Computed values

Formula; Space group; Theory; Result
Pd3Au2Zn2; C2/m; r2SCAN meta-GGA; "Pd 4d PDOS at EF (states/eV/Pd atom) 0.33; Au 5d PDOS at EF (states/eV/Au atom) 0.086; Zn 3d PDOS at EF (states/eV/Zn atom) 0.007"
orthorhombic Cu2Hf2Sn; No. 65; r2SCAN meta-GGA; "Hf 5d PDOS at EF (states/eV/Hf atom) 1.26; Cu 3d PDOS at EF (states/eV/Cu atom) 0.21; Sn 5s PDOS at EF (states/eV/Sn atom) 0.028; Sn 5p PDOS at EF (states/eV/Sn atom) 0.25"
monoclinic AsGe2La6Te3; No. 12; r2SCAN+rVV10; "La 5d PDOS at EF (states/eV/La atom) 0.35; La 4f PDOS at EF (states/eV/La atom) 0.041; Ge 4s PDOS at EF (states/eV/Ge atom) 0.001; Ge 4p PDOS at EF (states/eV/Ge atom) 0.095; As 4s PDOS at EF (states/eV/As atom) 0.001; As 4p PDOS at EF (states/eV/As atom) 0.041"
tetragonal CuInTiZr; No. 99; r2SCAN meta-GGA; "Zr 4d PDOS at EF (states/eV/Zr atom) 0.82; Ti 3d PDOS at EF (states/eV/Ti atom) 0.69; Cu 3d PDOS at EF (states/eV/Cu atom) 0.099; In 5s PDOS at EF (states/eV/In atom) 0.010; In 5p PDOS at EF (states/eV/In atom) 0.081"
orthorhombic AlLa6Mg5; No. 65; r2SCAN meta-GGA; "La 5d PDOS at EF (states/eV/La atom) 1.38; La 4f PDOS at EF (states/eV/La atom) 0.13; Al 3p PDOS at EF (states/eV/Al atom) 0.71"
orthorhombic NiPt3; No. 65; r2SCAN meta-GGA; "Ni 3d PDOS at EF (states/eV/Ni atom) 0.76; Pt 5d PDOS at EF (states/eV/Pt atom) 0.82"
tetragonal Ag4As2Sr; No. 136; r2SCAN meta-GGA; "Sr 4d PDOS at EF (states/eV/Sr atom) 0.10; Ag 4d PDOS at EF (states/eV/Ag atom) 0.042; As 4s PDOS at EF (states/eV/As atom) 0.019; As 4p PDOS at EF (states/eV/As atom) 0.28"
Sc4Pd2Cu3; C2/m; r2SCAN meta-GGA; "Sc 3d PDOS at EF (states/eV/Sc atom) 0.70; Pd 4d PDOS at EF (states/eV/Pd atom) 0.16; Cu 3d PDOS at EF (states/eV/Cu atom) 0.083"
tetragonal Co3Ti2Zn; No. 123; r2SCAN meta-GGA; "Ti 3d PDOS at EF (states/eV/Ti atom) 0.80; Co 3d PDOS at EF (states/eV/Co atom) 0.37; Zn 3d PDOS at EF (states/eV/Zn atom) 0.013"
cubic LiPd2Sn; No. 225; r2SCAN meta-GGA; "Pd 4d PDOS at EF (states/eV/Pd atom) 0.29; Sn 5s PDOS at EF (states/eV/Sn atom) 0.073; Sn 5p PDOS at EF (states/eV/Sn atom) 0.59"
tetragonal NbPtRhZn; No. 119; r2SCAN meta-GGA; "Nb 4d PDOS at EF (states/eV/Nb atom) 0.79; Rh 4d PDOS at EF (states/eV/Rh atom) 0.27; Pt 5d PDOS at EF (states/eV/Pt atom) 0.17; Zn 3d PDOS at EF (states/eV/Zn atom) 0.007"
tetragonal Al3Au4La2Zn; No. 115; r2SCAN meta-GGA; "La 5d PDOS at EF (states/eV/La atom) 1.18; La 4f PDOS at EF (states/eV/La atom) 0.093; Au 5d PDOS at EF (states/eV/Au atom) 0.11; Zn 3d PDOS at EF (states/eV/Zn atom) 0.010; Al 3p PDOS at EF (states/eV/Al atom) 0.58"
NdCrOSe2; C2/m; r2SCAN meta-GGA; "Nd 5d PDOS at EF (states/eV/Nd atom) 0.014; Cr 3d PDOS at EF (states/eV/Cr atom) 0.18; O 2p PDOS at EF (states/eV/O atom) 0.002; Se 4p PDOS at EF (states/eV/Se atom) 0.046"
CoPdPt14; Amm2; r2SCAN meta-GGA; "Co 3d PDOS at EF (states/eV/Co atom) 0.64; Pd 4d PDOS at EF (states/eV/Pd atom) 1.45; Pt 5d PDOS at EF (states/eV/Pt atom) 1.50"
CaMg5Pt2; Immm; r2SCAN meta-GGA; "Ca 3d PDOS at EF (states/eV/Ca atom) 0.55; Pt 5d PDOS at EF (states/eV/Pt atom) 0.18"
monoclinic Pd8Pt2Rh; No. 12; r2SCAN meta-GGA; "Rh 4d PDOS at EF (states/eV/Rh atom) 1.39; Pd 4d PDOS at EF (states/eV/Pd atom) 0.99; Pt 5d PDOS at EF (states/eV/Pt atom) 1.23"